Simulation summary

compound, symmetry, functional, remark, result
cubic NbPtGa, "F-43m, #216", r2SCAN + SOC, "The undoped crystal's own electrons and holes change the coefficient by 10 μV/K or more up to 10¹⁸ per cm³ at 600 K and up to 10¹⁹ at 900 K, and the second set's often at heavier doping and lower temperature too. Those values hang on the gap, and on giving electrons and holes the same relaxation time. HSE06 gives these bands a gap of 0.92 eV", undoped conductivity over relaxation time (300 K) 2.7e-05 ×10¹⁸ per Ω m s; undoped conductivity over relaxation time (600 K) 0.029 ×10¹⁸ per Ω m s; undoped conductivity over relaxation time (900 K) 0.40 ×10¹⁸ per Ω m s
orthorhombic Ba2PtO3, "Immm, #71", HSE06 + SOC, -, undoped conductivity over relaxation time (900 K) 0.00068 ×10¹⁸ per Ω m s
triclinic SbSeS5, "P1, #1", r2SCAN + SOC, -, undoped conductivity over relaxation time (900 K) 0.00018 ×10¹⁸ per Ω m s
Sc3GaC, Pm-3m, r2SCAN + SOC, "The undoped crystal's own electrons and holes change the coefficient by 10 μV/K or more up to 10²⁰ per cm³ at 300 K, up to 10²⁰ at 600 K and up to 10²¹ at 900 K, and the second set's often at heavier doping and lower temperature too. Those values, of which some even have their sign reversed, hang on the overlap, and on giving electrons and holes the same relaxation time. r2SCAN can close a real gap. HSE06 gives these bands no gap", undoped conductivity over relaxation time (300 K) 9.5 ×10¹⁸ per Ω m s; undoped conductivity over relaxation time (600 K) 13 ×10¹⁸ per Ω m s; undoped conductivity over relaxation time (900 K) 18 ×10¹⁸ per Ω m s
tetragonal La3WN5, "I4/mcm, #140", r2SCAN + SOC, "The undoped crystal's own electrons and holes change the coefficient by 10 μV/K or more up to 10¹⁸ per cm³ at 900 K, and the second set's often at heavier doping and lower temperature too. Those values hang on the gap, and on giving electrons and holes the same relaxation time. r2SCAN usually makes a gap too narrow. HSE06 gives these bands a gap of 1.57 eV", "undoped conductivity over relaxation time (a, 600 K) 0.00082 ×10¹⁸ per Ω m s; undoped conductivity over relaxation time (a, 900 K) 0.044 ×10¹⁸ per Ω m s; undoped conductivity over relaxation time (c, 600 K) 0.00030 ×10¹⁸ per Ω m s; undoped conductivity over relaxation time (c, 900 K) 0.016 ×10¹⁸ per Ω m s"
monoclinic AgInGa4Te8, "C2, #5", r2SCAN + SOC, "The undoped crystal's own electrons and holes change the coefficient by 10 μV/K or more up to 10¹⁸ per cm³ at 600 K and up to 10¹⁹ at 900 K, and the second set's often at heavier doping and lower temperature too. Those values, of which some even have their sign reversed, hang on the gap, and on giving electrons and holes the same relaxation time. r2SCAN usually makes a gap too narrow. HSE06 gives these bands a gap of 0.75 eV", "undoped conductivity over relaxation time (third, 300 K) 0.00021 ×10¹⁸ per Ω m s; undoped conductivity over relaxation time (third, 600 K) 0.046 ×10¹⁸ per Ω m s; undoped conductivity over relaxation time (third, 900 K) 0.37 ×10¹⁸ per Ω m s"
Nb3TeI7, P3m1, r2SCAN + SOC, "The undoped crystal's own electrons and holes change the coefficient by 10 μV/K or more up to 10¹⁹ per cm³ at 600 K and up to 10²⁰ at 900 K, and the second set's often at heavier doping and lower temperature too. Those values, of which some even have their sign reversed, hang on the gap, and on giving electrons and holes the same relaxation time. r2SCAN usually makes a gap too narrow. HSE06 gives these bands a gap of 1.08 eV", undoped conductivity over relaxation time (300 K) 3.1e-05 ×10¹⁸ per Ω m s; undoped conductivity over relaxation time (600 K) 0.024 ×10¹⁸ per Ω m s; undoped conductivity over relaxation time (900 K) 0.25 ×10¹⁸ per Ω m s
trigonal Bi2Ge2Se5, "P-3m1, #164", HSE06 + SOC, -, undoped conductivity over relaxation time (300 K) 0.00043 ×10¹⁸ per Ω m s; undoped conductivity over relaxation time (600 K) 0.076 ×10¹⁸ per Ω m s; undoped conductivity over relaxation time (900 K) 0.56 ×10¹⁸ per Ω m s
monoclinic Cu2ZrTeSe2, "C2/m, #12", HSE06 + SOC, -, undoped conductivity over relaxation time (300 K) 3.5e-05 ×10¹⁸ per Ω m s; undoped conductivity over relaxation time (600 K) 0.023 ×10¹⁸ per Ω m s; undoped conductivity over relaxation time (900 K) 0.24 ×10¹⁸ per Ω m s
orthorhombic Ba2TiSe3S, "Immm, #71", r2SCAN + SOC, "The undoped crystal's own electrons and holes change the coefficient by 10 μV/K or more up to 10²⁰ per cm³ at 300 K, up to 10²⁰ at 600 K and up to 10²¹ at 900 K, and the second set's often at heavier doping and lower temperature too. Those values, of which some even have their sign reversed, hang on the gap, and on giving electrons and holes the same relaxation time. r2SCAN usually makes a gap too narrow. HSE06 gives these bands a gap of 0.36 eV", "undoped conductivity over relaxation time (a, 300 K) 4.3 ×10¹⁸ per Ω m s; undoped conductivity over relaxation time (a, 600 K) 10 ×10¹⁸ per Ω m s; undoped conductivity over relaxation time (a, 900 K) 16 ×10¹⁸ per Ω m s; undoped conductivity over relaxation time (b, 300 K) 3.4 ×10¹⁸ per Ω m s; undoped conductivity over relaxation time (b, 600 K) 8.3 ×10¹⁸ per Ω m s; undoped conductivity over relaxation time (b, 900 K) 14 ×10¹⁸ per Ω m s"
Cd2Sn2Sb3P, C2, HSE06 + SOC, -, "undoped conductivity over relaxation time (best conducting, 300 K) 0.0055 ×10¹⁸ per Ω m s; undoped conductivity over relaxation time (best conducting, 600 K) 0.19 ×10¹⁸ per Ω m s; undoped conductivity over relaxation time (best conducting, 900 K) 0.74 ×10¹⁸ per Ω m s; undoped conductivity over relaxation time (second, 300 K) 0.0041 ×10¹⁸ per Ω m s; undoped conductivity over relaxation time (second, 600 K) 0.14 ×10¹⁸ per Ω m s; undoped conductivity over relaxation time (second, 900 K) 0.56 ×10¹⁸ per Ω m s"
Sc2S3, C2/c, HSE06 + SOC, -, "undoped conductivity over relaxation time (best conducting, 900 K) 5e-05 ×10¹⁸ per Ω m s; undoped conductivity over relaxation time (second, 900 K) 3.5e-05 ×10¹⁸ per Ω m s; undoped conductivity over relaxation time (third, 900 K) 3e-05 ×10¹⁸ per Ω m s"
BaYCuTe3, Cmcm, HSE06 + SOC, -, "undoped conductivity over relaxation time (a, 600 K) 0.00073 ×10¹⁸ per Ω m s; undoped conductivity over relaxation time (a, 900 K) 0.025 ×10¹⁸ per Ω m s; undoped conductivity over relaxation time (b, 600 K) 0.00031 ×10¹⁸ per Ω m s; undoped conductivity over relaxation time (b, 900 K) 0.011 ×10¹⁸ per Ω m s; undoped conductivity over relaxation time (c, 600 K) 0.00039 ×10¹⁸ per Ω m s; undoped conductivity over relaxation time (c, 900 K) 0.013 ×10¹⁸ per Ω m s"
hexagonal CaGaGe, "P6_3/mmc, #194", r2SCAN + SOC, "The undoped crystal's own electrons and holes change the coefficient by 10 μV/K or more up to 10²¹ per cm³ at 300 K, up to 10²¹ at 600 K and up to 10²¹ at 900 K, and the second set's often at heavier doping and lower temperature too. Those values, of which some even have their sign reversed, hang on the overlap, and on giving electrons and holes the same relaxation time. r2SCAN can close a real gap. HSE06 gives these bands no gap", undoped conductivity over relaxation time (300 K) 110 ×10¹⁸ per Ω m s; undoped conductivity over relaxation time (600 K) 110 ×10¹⁸ per Ω m s; undoped conductivity over relaxation time (900 K) 110 ×10¹⁸ per Ω m s
orthorhombic CuIrSiS4, "Imma, #74", r2SCAN + SOC, "The undoped crystal's own electrons and holes change the coefficient by 10 μV/K or more up to 10¹⁸ per cm³ at 900 K, and the second set's often at heavier doping and lower temperature too. Those values hang on the gap, and on giving electrons and holes the same relaxation time. r2SCAN usually makes a gap too narrow. HSE06 gives these bands a gap of 2.05 eV", "undoped conductivity over relaxation time (a, 900 K) 0.0022 ×10¹⁸ per Ω m s; undoped conductivity over relaxation time (b, 900 K) 0.0026 ×10¹⁸ per Ω m s; undoped conductivity over relaxation time (c, 900 K) 0.0024 ×10¹⁸ per Ω m s"
InGa4Sb5, R3m, HSE06 + SOC, -, undoped conductivity over relaxation time (300 K) 0.0061 ×10¹⁸ per Ω m s; undoped conductivity over relaxation time (600 K) 0.16 ×10¹⁸ per Ω m s; undoped conductivity over relaxation time (900 K) 0.62 ×10¹⁸ per Ω m s